First-principles data

| crystal | space group | method | result |
|---|---|---|---|
| ZrTi2Ni3As | Pmmn, no. 59 | r2SCAN meta-GGA | unit cell volume (Z = 6) 592.6 Å³; volume per atom 14.11 Å³ |
| BaV2O6·H2O | P212121, no. 19 | optB86b-vdW | unit cell volume (48 atoms) 645.1 Å³ |